| Compound | Symmetry | Case | Theory | Charge-carrier drift mobility μ at a temperature of 300 K [cm² V⁻¹ s⁻¹] | 300 K thermoelectric weighted mobility (μ_W) [cm² V⁻¹ s⁻¹] | Diffusion constant at room temperature [cm²/s] | Transport lifetime τ_tr at room temperature [fs] | Acoustic-phonon resistivity share ρ_ac/ρ to the nearest 5% | Transport effective mass at room temperature [m_e] |
|---|---|---|---|---|---|---|---|---|---|
| 1T-ZrS2 | P-3m1 | holes in the valence band | PBEsol on HSE06 bands + SOC | 26 | 120 | 0.67 | 12 | 20 | 0.80 |
| ordered ZnSe0.25S0.75 | P-43m | n-type carriers | PBEsol on HSE06 bands | 450 | 38 | 12 | 52 | 0.00 | 0.20 |